| compound | symmetry | system | functional | remark | result |
|---|---|---|---|---|---|
| potassium yttrium pentafluoride | #62 | mobile holes (h⁺) | r2SCAN+SOC | The holes are so heavy that they may hop rather than move in bands, which the calculation assumes | maximum power factor per unit relaxation time (PF/τ) at 300 K 4.6 ×10¹⁰ W/(m K² s); maximum power factor per unit relaxation time (PF/τ) at 600 K 4.2 ×10¹⁰ W/(m K² s); maximum power factor per unit relaxation time (PF/τ) at 900 K 3.8 ×10¹⁰ W/(m K² s) |
| HfS3 | P21/m | electrons | HSE06+SOC | - | highest power factor normalised by the relaxation time at 900 K with a Seebeck coefficient of magnitude no less than 100 microvolts per K 30 ×10¹⁰ W/(m K² s) |
| Zr3Sn2S8 | C2/m | holes | r2SCAN+SOC | The undoped crystal's own electrons and holes change the coefficient by 10 μV/K or more up to 10¹⁸ per cm³ at 600 K and up to 10¹⁹ at 900 K, and the second set's often at heavier doping and lower temperature too. Those values hang on the gap, and on giving electrons and holes the same relaxation time. r2SCAN usually makes a gap too narrow. HSE06 gives these bands a gap of 1.03 eV | highest power factor normalised by the relaxation time at 300 K with a Seebeck coefficient of magnitude no less than 100 microvolts per K 7.8 ×10¹⁰ W/(m K² s) |
| tetragonal KN3 | I4/mcm | electrons | r2SCAN+SOC | - | highest power factor normalised by the relaxation time at 300 K with a Seebeck coefficient of magnitude no less than 100 microvolts per K 5.6 ×10¹⁰ W/(m K² s) |
| barium tin sulfide (BaSn2S3) | #11 | electron transport | HSE06+SOC | - | maximum power factor per unit relaxation time (PF/τ) at 300 K 7.9 ×10¹⁰ W/(m K² s); maximum power factor per unit relaxation time (PF/τ) at 600 K 12 ×10¹⁰ W/(m K² s); maximum power factor per unit relaxation time (PF/τ) at 900 K 15 ×10¹⁰ W/(m K² s) |
| Y(SeO4)F | C2/m | electrons | HSE06+SOC | - | maximum power factor per unit relaxation time (PF/τ) at 300 K 6.7 ×10¹⁰ W/(m K² s); maximum power factor per unit relaxation time (PF/τ) at 600 K 19 ×10¹⁰ W/(m K² s); maximum power factor per unit relaxation time (PF/τ) at 900 K 28 ×10¹⁰ W/(m K² s) |
| ε-vanadium oxyphosphate | #9 | mobile holes (h⁺) | r2SCAN+SOC | - | maximum power factor per unit relaxation time (PF/τ) at 300 K 18 ×10¹⁰ W/(m K² s); maximum power factor per unit relaxation time (PF/τ) at 600 K 25 ×10¹⁰ W/(m K² s); maximum power factor per unit relaxation time (PF/τ) at 900 K 26 ×10¹⁰ W/(m K² s) |
| pyrochlore yttrium pyrogermanate | - | mobile holes (h⁺) | r2SCAN+SOC | - | maximum power factor per unit relaxation time (PF/τ) at 300 K 35 ×10¹⁰ W/(m K² s); maximum power factor per unit relaxation time (PF/τ) at 600 K 49 ×10¹⁰ W/(m K² s); maximum power factor per unit relaxation time (PF/τ) at 900 K 50 ×10¹⁰ W/(m K² s) |
| AgAlP2S6 | #5 | electron transport | r2SCAN+SOC | - | maximum power factor per unit relaxation time (PF/τ) at 300 K 11 ×10¹⁰ W/(m K² s); maximum power factor per unit relaxation time (PF/τ) at 600 K 22 ×10¹⁰ W/(m K² s); maximum power factor per unit relaxation time (PF/τ) at 900 K 33 ×10¹⁰ W/(m K² s) |
| cesium bismuth bromide (CsBi2Br7) | #2 | electron transport | r2SCAN+SOC | - | maximum power factor per unit relaxation time (PF/τ) at 300 K 7.4 ×10¹⁰ W/(m K² s); maximum power factor per unit relaxation time (PF/τ) at 600 K 6.7 ×10¹⁰ W/(m K² s); maximum power factor per unit relaxation time (PF/τ) at 900 K 6.0 ×10¹⁰ W/(m K² s) |
| barium hafnium titanium oxide (Ba3HfTi2O9) | #164 | electron transport | HSE06+SOC | - | maximum power factor per unit relaxation time (PF/τ) at 300 K 24 ×10¹⁰ W/(m K² s); maximum power factor per unit relaxation time (PF/τ) at 600 K 63 ×10¹⁰ W/(m K² s); maximum power factor per unit relaxation time (PF/τ) at 900 K 94 ×10¹⁰ W/(m K² s) |
| lanthanum palladium oxide (La4PdO7) | #12 | mobile holes (h⁺) | r2SCAN+SOC | The undoped crystal's own electrons and holes change the coefficient by 10 μV/K or more up to 10¹⁸ per cm³ at 600 K and up to 10²⁰ at 900 K, and the second set's often at heavier doping and lower temperature too. Those values, of which some even have their sign reversed, hang on the gap, and on giving electrons and holes the same relaxation time. r2SCAN usually makes a gap too narrow. HSE06 gives these bands a gap of 2.17 eV | maximum power factor per unit relaxation time (PF/τ) at 300 K 14 ×10¹⁰ W/(m K² s); maximum power factor per unit relaxation time (PF/τ) at 600 K 21 ×10¹⁰ W/(m K² s); maximum power factor per unit relaxation time (PF/τ) at 900 K 26 ×10¹⁰ W/(m K² s) |
| As2TeSe2 | #12 | electron transport | HSE06+SOC | - | highest power factor normalised by the relaxation time at 300 K with a Seebeck coefficient of magnitude no less than 100 microvolts per K 6.8 ×10¹⁰ W/(m K² s); highest power factor normalised by the relaxation time at 600 K with a Seebeck coefficient of magnitude no less than 100 microvolts per K 16 ×10¹⁰ W/(m K² s) |
| magnesium scandium rhodium oxide (MgScRhO4) | #74 | electron transport | HSE06+SOC | - | highest power factor normalised by the relaxation time at 300 K with a Seebeck coefficient of magnitude no less than 100 microvolts per K 3.3 ×10¹⁰ W/(m K² s) |
| silver hafnium telluride (Ag4HfTe4) | #121 | electron transport | r2SCAN+SOC | - | maximum power factor per unit relaxation time (PF/τ) at 300 K 12 ×10¹⁰ W/(m K² s); maximum power factor per unit relaxation time (PF/τ) at 600 K 21 ×10¹⁰ W/(m K² s); maximum power factor per unit relaxation time (PF/τ) at 900 K 26 ×10¹⁰ W/(m K² s) |
| MgB9N | R-3m | holes | HSE06+SOC | - | maximum power factor per unit relaxation time (PF/τ) at 300 K 14 ×10¹⁰ W/(m K² s); maximum power factor per unit relaxation time (PF/τ) at 600 K 40 ×10¹⁰ W/(m K² s); maximum power factor per unit relaxation time (PF/τ) at 900 K 64 ×10¹⁰ W/(m K² s) |
| defect chalcopyrite cadmium aluminum selenide | #82 | electron transport | r2SCAN+SOC | - | highest power factor normalised by the relaxation time at 900 K with a Seebeck coefficient of magnitude no less than 100 microvolts per K 9.8 ×10¹⁰ W/(m K² s) |
| Bi2GeS4 | R-3m | electrons | r2SCAN+SOC | The undoped crystal's own electrons and holes change the coefficient by 10 μV/K or more up to 10¹⁸ per cm³ at 600 K and up to 10¹⁹ at 900 K, and the second set's often at heavier doping and lower temperature too. Those values hang on the gap, and on giving electrons and holes the same relaxation time. r2SCAN usually makes a gap too narrow. HSE06 gives these bands a gap of 0.73 eV | maximum power factor per unit relaxation time (PF/τ) at 300 K 2.8 ×10¹⁰ W/(m K² s); maximum power factor per unit relaxation time (PF/τ) at 600 K 6.4 ×10¹⁰ W/(m K² s); maximum power factor per unit relaxation time (PF/τ) at 900 K 20 ×10¹⁰ W/(m K² s) |
| V2Te2O9 | #43 | electron transport | r2SCAN+SOC | The electrons are so heavy that they may hop rather than move in bands, which the calculation assumes | maximum power factor per unit relaxation time (PF/τ) at 300 K 6.1 ×10¹⁰ W/(m K² s); maximum power factor per unit relaxation time (PF/τ) at 600 K 7.5 ×10¹⁰ W/(m K² s); maximum power factor per unit relaxation time (PF/τ) at 900 K 7.3 ×10¹⁰ W/(m K² s) |
| monoclinic gallium sesquisulfide | - | mobile holes (h⁺) | r2SCAN+SOC | - | maximum power factor per unit relaxation time (PF/τ) at 300 K 14 ×10¹⁰ W/(m K² s); maximum power factor per unit relaxation time (PF/τ) at 600 K 22 ×10¹⁰ W/(m K² s); maximum power factor per unit relaxation time (PF/τ) at 900 K 26 ×10¹⁰ W/(m K² s) |
| zinc oxysulfate | #11 | electron transport | r2SCAN+SOC | - | maximum power factor per unit relaxation time (PF/τ) at 300 K 2.8 ×10¹⁰ W/(m K² s); maximum power factor per unit relaxation time (PF/τ) at 600 K 7.8 ×10¹⁰ W/(m K² s); maximum power factor per unit relaxation time (PF/τ) at 900 K 14 ×10¹⁰ W/(m K² s) |
| silver gold aluminum oxide (AgAuAl2O4) | #187 | mobile holes (h⁺) | r2SCAN+SOC | The undoped crystal's own electrons and holes change the coefficient by 10 μV/K or more up to 10¹⁸ per cm³ at 600 K and up to 10¹⁹ at 900 K, and the second set's often at heavier doping and lower temperature too. Those values hang on the gap, and on giving electrons and holes the same relaxation time. r2SCAN usually makes a gap too narrow. HSE06 gives these bands a gap of 1.36 eV | maximum power factor per unit relaxation time (PF/τ) at 300 K 28 ×10¹⁰ W/(m K² s); maximum power factor per unit relaxation time (PF/τ) at 600 K 54 ×10¹⁰ W/(m K² s); maximum power factor per unit relaxation time (PF/τ) at 900 K 76 ×10¹⁰ W/(m K² s) |
| scandium molybdate | #60 | electron transport | r2SCAN+SOC | - | maximum power factor per unit relaxation time (PF/τ) at 300 K 8.5 ×10¹⁰ W/(m K² s); maximum power factor per unit relaxation time (PF/τ) at 600 K 13 ×10¹⁰ W/(m K² s); maximum power factor per unit relaxation time (PF/τ) at 900 K 14 ×10¹⁰ W/(m K² s) |
| BaCa(SO4)2 | #164 | mobile holes (h⁺) | r2SCAN+SOC | - | maximum power factor per unit relaxation time (PF/τ) at 300 K 10 ×10¹⁰ W/(m K² s); maximum power factor per unit relaxation time (PF/τ) at 600 K 19 ×10¹⁰ W/(m K² s); maximum power factor per unit relaxation time (PF/τ) at 900 K 23 ×10¹⁰ W/(m K² s) |
| Cs4Sb2O5 | Cm | electrons | HSE06+SOC | - | maximum power factor per unit relaxation time (PF/τ) at 300 K 14 ×10¹⁰ W/(m K² s); maximum power factor per unit relaxation time (PF/τ) at 600 K 31 ×10¹⁰ W/(m K² s); maximum power factor per unit relaxation time (PF/τ) at 900 K 40 ×10¹⁰ W/(m K² s) |
| barium niobium oxide (Ba2Nb2O7) | #36 | electron transport | HSE06+SOC | - | highest power factor normalised by the relaxation time at 300 K with a Seebeck coefficient of magnitude no less than 100 microvolts per K 5.0 ×10¹⁰ W/(m K² s) |
| barium platinum oxide (BaPtO2) | #63 | electron transport | r2SCAN+SOC | The undoped crystal's own electrons and holes change the coefficient by 10 μV/K or more up to 10¹⁸ per cm³ at 900 K, and the second set's often at heavier doping and lower temperature too. Those values hang on the gap, and on giving electrons and holes the same relaxation time. r2SCAN usually makes a gap too narrow. HSE06 gives these bands a gap of 1.85 eV | highest power factor normalised by the relaxation time at 300 K with a Seebeck coefficient of magnitude no less than 100 microvolts per K 3.8 ×10¹⁰ W/(m K² s); highest power factor normalised by the relaxation time at 600 K with a Seebeck coefficient of magnitude no less than 100 microvolts per K 11 ×10¹⁰ W/(m K² s) |
| CdGaSbTe | #160 | electron transport | r2SCAN+SOC | The undoped crystal's own electrons and holes change the coefficient by 10 μV/K or more up to 10¹⁸ per cm³ at 600 K and up to 10¹⁸ at 900 K, and the second set's often at heavier doping and lower temperature too. Those values hang on the gap, and on giving electrons and holes the same relaxation time. r2SCAN usually makes a gap too narrow. HSE06 gives these bands a gap of 0.41 eV | maximum power factor per unit relaxation time (PF/τ) at 300 K 2.0 ×10¹⁰ W/(m K² s); maximum power factor per unit relaxation time (PF/τ) at 600 K 6.7 ×10¹⁰ W/(m K² s); maximum power factor per unit relaxation time (PF/τ) at 900 K 14 ×10¹⁰ W/(m K² s) |
| O3-NaScO2 | - | electron transport | HSE06+SOC | - | maximum power factor per unit relaxation time (PF/τ) at 300 K 15 ×10¹⁰ W/(m K² s); maximum power factor per unit relaxation time (PF/τ) at 600 K 42 ×10¹⁰ W/(m K² s); maximum power factor per unit relaxation time (PF/τ) at 900 K 72 ×10¹⁰ W/(m K² s) |
| La2GaAlO6 | C2/m | electrons | r2SCAN+SOC | - | maximum power factor per unit relaxation time (PF/τ) at 300 K 3.4 ×10¹⁰ W/(m K² s); maximum power factor per unit relaxation time (PF/τ) at 600 K 8.8 ×10¹⁰ W/(m K² s); maximum power factor per unit relaxation time (PF/τ) at 900 K 14 ×10¹⁰ W/(m K² s) |
| Al2BiSb | I-42d | electrons | HSE06+SOC | - | maximum power factor per unit relaxation time (PF/τ) at 300 K 20 ×10¹⁰ W/(m K² s); maximum power factor per unit relaxation time (PF/τ) at 600 K 63 ×10¹⁰ W/(m K² s); maximum power factor per unit relaxation time (PF/τ) at 900 K 110 ×10¹⁰ W/(m K² s) |
| indium hafnium sulfide (In2HfS3) | #11 | mobile holes (h⁺) | r2SCAN+SOC | The undoped crystal's own electrons and holes change the coefficient by 10 μV/K or more up to 10¹⁹ per cm³ at 300 K, up to 10²⁰ at 600 K and up to 10²⁰ at 900 K, and the second set's often at heavier doping and lower temperature too. Those values, of which some even have their sign reversed, hang on the gap, and on giving electrons and holes the same relaxation time. r2SCAN usually makes a gap too narrow. HSE06 gives these bands a gap of 0.11 eV | highest power factor normalised by the relaxation time at 600 K with a Seebeck coefficient of magnitude no less than 100 microvolts per K 10 ×10¹⁰ W/(m K² s) |